Computed values

PbLuAuS₃ (Cmcm) | r2SCAN | mean Bader basin volume (Pb) 24.5 Å³ | mean Bader basin volume (Lu) 14.0 Å³ | mean Bader basin volume (Au) 25.3 Å³ | mean Bader basin volume (S) 27.7 Å³